DFT results

Within r2SCAN shifted to the HSE06 gap with spin–orbit coupling, Th2N2Po [No. 139] is found to have a calculated onset above band gap of 0.23 eV, an onset of direct absorption at 10 per μm of 2.35 eV, a direct absorption at 589 nm of 7.0 per μm and an efficiency of an ideal solar cell 0.5 μm thick by direct absorption of 26.3 %.
Within DFT (r2SCAN), the (211) surface of BiCu2O4 [I41/a] (ending in O over BiO, from the bulk band edges) is found to have a surface electron affinity of 5.19 eV.
Within DFT (r2SCAN), SrBi2O4 [No. 80] is found to have a bulk over shear modulus of 3.33, a longitudinal sound speed of 3.19 km/s, a transverse sound speed of 1.48 km/s, a mean sound speed of 1.66 km/s, a Debye temperature of 186 K and a minimum lattice thermal conductivity of 0.48 W/(m K).
Rh5Sn [No. 65] was studied in DFT (r2SCAN), where its calculated band gap equals 0.00 eV.
Mo2C [No. 162] was studied in DFT (r2SCAN), where its elastic constant (C11) equals 500 GPa, its elastic constant (C12) equals 191 GPa, its elastic constant (C13) equals 236 GPa, its elastic constant (C33) equals 481 GPa, its elastic constant (C44) equals 176 GPa and its elastic constant (C15) equals -4.2 GPa.
Within PET-OMat-S (machine-learned potential), Y3CoO [No. 127] is found to have an elastic constant C44 of 41.87 GPa, a Poisson's ratio (Hill average) of 0.259, a longitudinal speed of sound in a polycrystal of 4.862 km/s, a transverse speed of sound in a polycrystal of 2.774 km/s and an elastic Debye temperature of 334.0 K.
Within DFT (r2SCAN), Cs2S5O16 [No. 4] is found to have an elastic constant (C44) of 6.1 GPa, an elastic constant (C55) of 6.8 GPa, an elastic constant (C66) of 6.5 GPa, an elastic constant (C15) of 0.7 GPa, an elastic constant (C25) of 0.4 GPa and an elastic constant (C35) of -1.4 GPa.
KErO2 [No. 166] was studied in DFT (r2SCAN), where its mean Bader basin volume (K) equals 18.2 Å³, its mean Bader basin volume (Er) equals 13.0 Å³ and its mean Bader basin volume (O) equals 15.5 Å³.